Simulation summary

| compound | space group | system | method | γ_surf [J/m2] |
|---|---|---|---|---|
| Mn3Fe13 | Amm2 | (100) surface | r2SCAN | 2.17 |
| A15 V3Pt | Pm-3n | (210) surface | r2SCAN | 2.71 |